{"formula": "Li2SrBr4", "sg": "C2/m", "xc": "r2SCAN+rVV10", "atomic volume [Å3/atom]": 29.8}